Computed values

We ran PBEsol on HSE06 bands+SOC on positive charge carriers (holes) in cubic CdSe (F-43m) and found that its all-valley density-of-states mass m_DOS at 300 K is 1.1 mₑ, its band-edge effective density of states at T = 300 K is 2.8 ×10¹⁹ per cm³, its modeled Seebeck coefficient at a carrier concentration of 1 × 10¹⁸ cm⁻³ and 300 K is 480 μV K⁻¹, its calculated maximum power factor S²σ at T = 300 K is 11 μW/(cm K²), its high-frequency dielectric constant ε∞ is 6.40 and its εs is 9.9.
When Na2CuBe2O4 (C2/m) is calculated with r2SCAN, the electron effective mass m* is 27.00 mₑ.
We ran r2SCAN on MgHfRhIr (F-43m) and found that its ε1 at 633 nm is -6.3 and its dielectric loss factor ε″ at 633 nm wavelength is 11.
We ran PBEsol on rock-salt CaO (-2% (111) biaxial strain) and found that its min. optical phonon freq. at Γ (imag. as negative) is 294.4 cm-1.
When cubic ScN(100) deposited on wurtz-stannite Cu2HgSiS4(110) is calculated with r2SCAN+rVV10, the separation work is 0.59 J/m^2, the shortest interfacial contact distance is 2.12 Å and the interface dipole barrier is -1.11 eV.
When Y2ZrAlN (P4/mmm) is calculated with r2SCAN (remark: metallic, and in good metals electrons carry most of the heat), the K/μ is 1.47, the longitudinal acoustic velocity is 6.35 km/s, the transverse sound velocity is 3.79 km/s, the average sound velocity is 4.20 km/s, the Debye characteristic temperature is 458 K and the minimum lattice thermal conductivity is 1.0 W/(m·K).
We ran r2SCAN+U on Cs2UIBr5 (I4mm) and found that its cesium 5p occupation number per atom is 6.0, its occupied Cs 5p band center relative to the valence band maximum is -7.52 eV, its uranium 6d occupation number per atom is 2.3, its uranium 5f occupation number per atom is 2.8, its occupied U 5f band center relative to the valence band maximum is -0.74 eV and its iodine 5p occupation number per atom is 5.4.
We ran HSE06+D3 on Pt4Te3I4 (P-1) and found that its enthalpy of formation is -0.26 eV/atom.
When AuV2O6 (Ibam) is calculated with r2SCAN+U, the electron effective mass along c is 3.2 mₑ, the electron effective mass along b is 6.4 mₑ and the me* along a is 21 mₑ.
We ran r2SCAN+rVV10 on LaCu3O2(CO3) (P3m1) and found that its ρ is 4.70 g/cc, its energy above the convex hull of competing phases is 180 meV atom⁻¹ and its cohesive energy is 5.40 eV/atom.
We ran r2SCAN on KBaRhO3 (C2/m) and found that its shortest Rh–O bond length is 1.88 Å, its shortest Ba–O bond length is 2.62 Å and its shortest K–O bond length is 2.84 Å.
When Sr14Ge11N6 (Pmn2_1) is calculated with r2SCAN+rVV10, the ratio of the largest to the intermediate principal plasma frequency is 10.8.
When PbRe2O8 (P31m) is calculated with r2SCAN, the average Pb vibrational frequency ωav is 65 cm-1, the average Re vibrational frequency ωav is 192 cm-1 and the average O vibrational frequency ωav is 451 cm-1.
When a C_P center in LaZnPO (P4/nmm) is calculated with r2SCAN with HSE06 band edges (remark: further charges may be stable), the (1−/0) level relative to the valence band maximum is 0.47 eV and the (1−/0) level's depth below the conduction band minimum is 0.96 eV.
When an In_Sr center in Sr3In2P4 (Pnnm) (Wyckoff position 2a at (0, 0, 0), chemical potentials most favourable to the defect) is calculated with r2SCAN+rVV10 with HSE06 band edges, the defect formation energy ΔHD,q (q = +1, EF = EV) is 0.41 eV and the defect formation energy ΔHD,q (q = -1, EF = EV) is 2.54 eV.
When fcc Au(110) deposited on hexagonal CaAgP(10-10) is calculated with r2SCAN+rVV10, the shortest interfacial contact distance is 2.38 Å and the interface dipole barrier is 2.38 eV.
We ran HSE06 on the (10-12) face of NiMnSe2 (P-3m1) (outermost layer Se, subsurface NiMn, from the bulk band edges) and found that its surface ionization potential is 5.20 eV.
We ran r2SCAN on SrNi2 (C2/m) and found that its worst-axis ρ0λ is 63.1 ×10⁻¹⁶ Ω m².
We ran r2SCAN+U on Ba3FeTa2O9 (C2/m) and found that its net spin moment is 0.00 μ_B/atom.
We ran PET-OMat-S (machine-learned potential) on Gd2Au2In (P4/mbm) and found that its modulus of rigidity (Hill average) is 21.97 GPa, its Hill Young's modulus EH is 59.58 GPa, its elastic stiffness constant C11 is 89.74 GPa, its elastic stiffness constant C12 is 62.54 GPa, its elastic stiffness constant C13 is 58.88 GPa and its elastic stiffness constant C33 is 82.34 GPa.
We ran HSE06 on Ni3InSn2 (P6/mmm) (-1.5% biaxial strain in the (0001) plane) and found that its min. optical phonon freq. at Γ (imag. as negative) is 81.33 cm-1.
When AgSb3Te4 (I4/mmm) is calculated with r2SCAN+rVV10 (remark: metallic, and in good metals electrons carry most of the heat), the K/μ is 2.99, the longitudinal acoustic velocity is 3.45 km/s, the transverse sound velocity is 1.66 km/s, the average sound velocity is 1.86 km/s, the Debye characteristic temperature is 180 K and the minimum lattice thermal conductivity is 0.40 W/(m·K).
We ran r2SCAN on La2Si2O7 (P1) and found that its highest phonon frequency ω_max is 1059 cm-1, its highest long-wavelength LO phonon frequency ωLO is 1059 cm-1, its first moment of the normalized phonon density of states is 427 cm-1, its Debye temp. (from avg. phonon frequency) is 819 K, its width of the widest forbidden frequency range between phonon bands is 97 cm-1 and its vibrational energy at 0 K is 79.4 meV atom⁻¹.
When ScRhGe (P-62m) is calculated with r2SCAN, the scandium 3d occupation number per atom is 1.8, the scandium 3d band centre (filled states only, Fermi level at zero) is -2.19 eV, the rhodium 4d occupation number per atom is 8.3, the rhodium 4d band centre (filled states only, Fermi level at zero) is -2.81 eV, the germanium 4s occupation number per atom is 1.4 and the germanium 4s band centre (filled states only, Fermi level at zero) is -9.30 eV.